DFT results

Calculations on Al8SbAs7 (space group F-43m) with r²SCAN yield an rms displacement of Al along one axis at 0 K of 5.2 pm, an rms displacement of Al along one axis at 300 K of 9.1 pm, an rms displacement of As along one axis at 0 K of 4.1 pm, an rms displacement of As along one axis at 300 K of 8.4 pm, an rms displacement of Sb along one axis at 0 K of 3.8 pm and an rms displacement of Sb along one axis at 300 K of 8.7 pm.